Computed values

compound & space group & theory & result \\
\hline
HfZrSi2O8 & Imm2 & MACE-MPA-0 (machine-learned potential) & unit-cell volume (24 atoms) 251.8 Å³ \\
NaWB$_{3}$O$_{8}$ & No. 1 & r2SCAN & unit-cell volume (13 atoms) 166.8 Å³ \\
lanthanum copper fluoride LaCuF$_{6}$ & No. 166 & r2SCAN & unit-cell volume (hexagonal axes) 287.0 Å³; number of formula units Z 3 \\
MnP-type chromium phosphide & - & PBE & unit-cell volume 97.36 Å³; number of formula units Z 4 \\
SrCuTeF & No. 129 & MS-B86bl & unit-cell volume (Z = 2) 169.5 Å³ \\
Ca5Sb2Te2 & Cmce & HSE06 & unit-cell volume 1138 Å³; number of atoms in the cell 36 \\
Zr$_{4}$In intermetallic & No. 87 & r2SCAN & unit-cell volume 227.8 Å³; number of formula units Z 2; volume per atom 22.78 Å³ \\
Ni2Ga3 & P-3m1 & PET-OMAD-S (machine-learned potential) & unit-cell volume (Z = 1) 67.63 Å³; volume per atom 13.53 Å³ \\
Ca3Sn & P63/mmc & r²SCAN+D3(BJ) & unit-cell volume (Z = 2) 243.2 Å³ \\
uranium cobalt germanide UCo$_{2}$Ge$_{2}$ & No. 139 & rVV10 & unit-cell volume 162.5 Å³; number of atoms in the cell 10; volume per atom 16.25 Å³ \\
tetragonal PdO & P42/mmc & PBEsol & unit-cell volume (Z = 2) 49.14 Å³; volume per atom 12.29 Å³ \\
C$_{12}$H$_{8}$O$_{2}$S & No. 15 & PET-OMat-S+D3(BJ) (machine-learned potential) & unit-cell volume (92 atoms) 930.6 Å³; volume per atom 10.12 Å³ \\